## Sc$_{3}$MgAu$_{4}$ in R$\bar{3}$m
r2SCAN results
resistivity times mean free path along worst axis: 18.6 ×10⁻¹⁶ Ω m²

## Y$_{5}$Rh$_{2}$Au in I4/mcm
r2SCAN results
resistivity times mean free path along worst axis: 34.4 ×10⁻¹⁶ Ω m²
spin polarisation of current: -1 %

## W$_{2}$Mn$_{3}$Si in P6$_{3}$/mmc
r2SCAN results
resistivity times mean free path along worst axis: 32.5 ×10⁻¹⁶ Ω m²

## MgRh2Al2 in P4/mbm
r2SCAN results
resistivity times mean free path along worst axis: 16.2 ×10⁻¹⁶ Ω m²

## YSc2Cu3 in P4/mmm
r2SCAN results
resistivity times mean free path along worst axis: 17.2 ×10⁻¹⁶ Ω m²

## LaPdAl$_{4}$Ge$_{2}$ in R$\bar{3}$m
r2SCAN results
resistivity times mean free path along worst axis: 65.4 ×10⁻¹⁶ Ω m²

## Ba2Pt3AuSb4 in P-4m2
r2SCAN+rVV10 results
resistivity times mean free path along worst axis: 43.2 ×10⁻¹⁶ Ω m²

## Co$_{4}$Rh$_{3}$Ir$_{2}$ in C2/m
r2SCAN results
resistivity times mean free path along worst axis: 20.3 ×10⁻¹⁶ Ω m²

## MgZnAl$_{2}$ in I4/mmm
r2SCAN results
resistivity times mean free path along worst axis: 7.84 ×10⁻¹⁶ Ω m²

## Sc$_{6}$Ni$_{5}$ in Immm
r2SCAN results
resistivity times mean free path along worst axis: 27.5 ×10⁻¹⁶ Ω m²

## V$_{2}$WFe in P4/mmm
r2SCAN results
resistivity times mean free path along worst axis: 11.2 ×10⁻¹⁶ Ω m²
spin polarisation of current: -21 %

## CaLa$_{3}$Ag$_{2}$ in Pmc2$_{1}$
r2SCAN results
resistivity times mean free path along worst axis: 42.2 ×10⁻¹⁶ Ω m²

## Sc$_{5}$ZnIn$_{4}$ in P4/mmm
r2SCAN results
resistivity times mean free path along worst axis: 128 ×10⁻¹⁶ Ω m²

## PdAu$_{5}$Sn$_{8}$ in I$\bar{4}$
r2SCAN results
resistivity times mean free path along worst axis: 16.9 ×10⁻¹⁶ Ω m²

## SrCuP2 in Cmcm
r2SCAN results
resistivity times mean free path along worst axis: 211 ×10⁻¹⁶ Ω m²

## Y$_{3}$CuGa$_{3}$Sn$_{2}$ in P$\bar{6}$2m
r2SCAN results
resistivity times mean free path along worst axis: 22.2 ×10⁻¹⁶ Ω m²

## Chevrel-phase CeMo$_{6}$Se$_{8}$
r2SCAN results
resistivity times mean free path along worst axis: 88.7 ×10⁻¹⁶ Ω m²
spin polarisation of current: 10 %

## MoRh$_{2}$Ir in Ama2
r2SCAN results
resistivity times mean free path along worst axis: 10.2 ×10⁻¹⁶ Ω m²

## ScGa$_{2}$ in Cmmm
r2SCAN results
resistivity times mean free path along worst axis: 17.4 ×10⁻¹⁶ Ω m²

## La3Au2N in Cmcm
r2SCAN results
resistivity times mean free path along worst axis: 67.3 ×10⁻¹⁶ Ω m²

## CrNiRh$_{2}$ in Pmmm
r2SCAN results
resistivity times mean free path along worst axis: 8.74 ×10⁻¹⁶ Ω m²

## IrAgZn4 in C2/m
r2SCAN results
resistivity times mean free path along worst axis: 12.7 ×10⁻¹⁶ Ω m²

## LaV$_{2}$Ir$_{2}$ in I4/mmm
r2SCAN results
resistivity times mean free path along worst axis: 42.0 ×10⁻¹⁶ Ω m²

## NpFe2Si2 in I4/mmm
r2SCAN results
resistivity times mean free path along worst axis: 29.1 ×10⁻¹⁶ Ω m²